Calculated properties

1. CuVO3 (Im-3): DFT (r2SCAN) spin polarization of the density of states at the Fermi level -100 %
2. AgCuPd2F8 (C2/m): r²SCAN+U spin polarization of the density of states at the Fermi level 100 %
3. ZrTi7Ni5 (Imm2): DFT (r2SCAN) spin polarization of the density of states at the Fermi level -5 %